Computed values

When KCd2InSe4 (I-42m) is calculated with MACE-MPA-0 (machine-learned potential), the volume of the unit cell is 522.9 Å³ and the number of formula units Z is 2.
When MgCdPbZnSe4 (I-4) is calculated with WC, the volume of the unit cell is 460.8 Å³, the number of atoms in the cell is 16 and the volume per atom is 28.80 Å³.